r²SCAN run on Cr2N (No. 141) finished: spectral position of the reflectivity minimum = 410 nm, R at the reflectance dip = 39 %
HSE run on CuFe2O4 (No. 91) finished: computed smallest direct band-gap energy E_g,dir = 3.12 eV
r²SCAN run on Sr2Pt2ZnAl (No. 72) finished: CIE L* = 83, a* (CIELAB colour) = -4, CIELAB b* = 14, C* value in CIELAB color space = 15
r²SCAN run on La2CrRh3As4 (P-4m2) finished: NN Rh–As separation = 2.45 angstrom, NN Cr–As separation = 2.58 angstrom, NN La–As separation = 3.25 angstrom
GGA-PBEsol run on Ti3CN2 (P4/nmm), (100) surface, 4.5 Å film finished: work function Φ = 3.59 eV
r²SCAN+rVV10 run on TaTcS4 (No. 6) finished: EFG tensor eigenvalue V_zz for Ta = -21.4 ×10²¹ V/m², electric field gradient asymmetry η at the tantalum nucleus = 0.43, size of the Ta NMR quadrupolar coupling C_Q = 1644 MHz, highest zero-field quadrupole resonance frequency of the Ta nuclei = 346 MHz, EFG tensor eigenvalue V_zz for Tc = 11.2 ×10²¹ V/m², electric field gradient asymmetry η at the technetium nucleus = 0.07
r²SCAN+rVV10 run on HgC4N2H4Cl2 (No. 12) finished: K/G = 2.84, longitudinal speed of sound = 3.00 km s⁻¹, S-wave velocity V_S = 1.47 km s⁻¹, v_m = 1.65 km s⁻¹, Debye characteristic temperature = 210 K, minimum lattice thermal conductivity κ_min = 0.60 W m⁻¹ K⁻¹
r²SCAN+rVV10 run on Fe2SeS2 (No. 59) finished: formation energy from the elements = -0.40 eV per atom
r²SCAN run on InTaO3 (C2/m) (remark: has imaginary modes) finished: minimum phonon frequency (negative if imaginary) = -43 cm-1, highest phonon frequency ω_max = 950 cm-1
r²SCAN+rVV10 run on Ge5SbTe4 (I4/mmm) finished: mean Bader basin volume V_Bader of Ge = 20.1 Å3, mean Bader basin volume V_Bader of Sb = 28.8 Å3, mean Bader basin volume V_Bader of Te = 31.5 Å3
r²SCAN+rVV10 run on Cs3LaAc2Te6 (C2/m) finished: formation energy relative to the convex hull = 1 meV per atom, cohesive energy = 4.21 eV per atom, crystallographic density D_x = 5.44 g/cm3, formation energy with SOC = -1.766 eV per atom
r²SCAN and r²SCAN+rVV10 run on Pb4(CO3)Cl6·H2O (No. 11) finished: static ε_r = 30.2
r²SCAN run on K2Cu2HfSe4 (No. 12) finished: mean Bader basin volume V_Bader of K = 20.8 Å3, mean Bader basin volume V_Bader of Cu = 13.7 Å3, mean Bader basin volume V_Bader of Hf = 13.5 Å3, mean Bader basin volume V_Bader of Se = 31.6 Å3
r²SCAN run on ZrIrSi (No. 62) finished: real dielectric function ε_1(633 nm) = 8.1, imaginary dielectric function ε_2(633 nm) = 22
r²SCAN run on YPtZn2Al (No. 44) finished: cell volume per atom = 18.2 Å3/atom
r²SCAN+U run on V4OF11 (No. 1) finished: m_h* at 10° from [110] = 6.7 m_0, m_h* at 10° from [1−10] = 8.8 m_0, hole effective mass at 7 degrees from the direction perpendicular to the ab plane = 14 m_0